{"compound": "KVH2Cl8", "space_group": "P-1", "method": "r²SCAN+rVV10", "volume [Å³ per atom]": 23.9}